## Ru6NbTi5 [Immm]
r2SCAN results
⟨ε2^inter⟩ (800–2500 nm): 24

## Bi3AuZr5 [P63/mcm]
r2SCAN results
⟨ε2^inter⟩ (800–2500 nm): 37

## Ti2CrIr [P4/mmm]
r2SCAN results
⟨ε2^inter⟩ (800–2500 nm): 31

## LaHfIr2Al [I-4m2]
r2SCAN results
⟨ε2^inter⟩ (800–2500 nm): 35

## Mo9Se11 [P63/m]
r2SCAN results
⟨ε2^inter⟩ (800–2500 nm): 11

## Ru2CaGeC [Cmcm]
r2SCAN results
⟨ε2^inter⟩ (800–2500 nm): 32

## Sr2InGa3 [Cm]
r2SCAN results
⟨ε2^inter⟩ (800–2500 nm): 27

## Pd2CaP2 [I4/mmm]
r2SCAN results
⟨ε2^inter⟩ (800–2500 nm): 9.8

## V8Ta3Zr [P3m1]
r2SCAN results
⟨ε2^inter⟩ (800–2500 nm): 51

## Ga4CuRuSc2 [Amm2]
r2SCAN results
⟨ε2^inter⟩ (800–2500 nm): 31

## GaAu6Ca [P4/mmm]
r2SCAN results
⟨ε2^inter⟩ (800–2500 nm): 47

## Rh3Ti2Hf [P4/mmm]
r2SCAN results
⟨ε2^inter⟩ (800–2500 nm): 40